[PBEsol+DMFT] LaPd2As2 (Fmmm): Sommerfeld coefficient = 3.540 mJ/(mol K²); vs measured: LaPd2As2 (ThCr2Si2 type, collapsed tetragonal, I4/mmm): Sommerfeld coefficient 5.55 mJ/(mol K²) (specific heat)